Calculated properties

According to r2SCAN meta-GGA, α-titanium silicon carbide has a logarithmically averaged phonon energy ħω_log of 29.5 meV, an intrinsic London penetration depth calculated with r²SCAN of 54 nm, an intrinsic coherence length ξ_0 from r²SCAN of 1210 nm and a twice the first moment of the Eliashberg function α²F(ω) in r2SCAN of 626 meV².